DFT results

Nb3SeI3Br4 [#156], temperature: 300 K by r2SCAN+rVV10 -> Λ_median of heat-carrying phonons 47 nm, v_median of heat-carrying phonons 1.9 km/s, median phonon scattering time for heat-carrying modes 22 ps
PtAlCrO6 [#102], temperature: 600 K by r2SCAN -> Λ_median of heat-carrying phonons 48 nm, v_median of heat-carrying phonons 4.0 km/s, median phonon scattering time for heat-carrying modes 11 ps
sodium bromate [#198], temperature: 300 K by r2SCAN -> Λ_median of heat-carrying phonons 11 nm, v_median of heat-carrying phonons 2.1 km/s, median phonon scattering time for heat-carrying modes 4.9 ps
La2GaSbO7 [#74], temperature: 300 K by r2SCAN -> Λ_median of heat-carrying phonons 21 nm, v_median of heat-carrying phonons 3.1 km/s, median phonon scattering time for heat-carrying modes 5.6 ps
NaNbS2 [#194], temperature: 600 K by r2SCAN -> Λ_median of heat-carrying phonons 16 nm, v_median of heat-carrying phonons 3.2 km/s, median phonon scattering time for heat-carrying modes 5.0 ps
Ca2MnSbO6 [#2], temperature: 600 K by r2SCAN+U -> Λ_median of heat-carrying phonons 15 nm, v_median of heat-carrying phonons 3.7 km/s, median phonon scattering time for heat-carrying modes 3.4 ps
SnGe3S4 [#6], temperature: 600 K by r2SCAN+rVV10 -> Λ_median of heat-carrying phonons 9.6 nm, v_median of heat-carrying phonons 1.9 km/s, median phonon scattering time for heat-carrying modes 4.4 ps
AuAsO2 [C2], at 600 K by r2SCAN+rVV10 -> Λ_median of heat-carrying phonons 5.1 nm, v_median of heat-carrying phonons 1.5 km/s, median phonon scattering time for heat-carrying modes 3.4 ps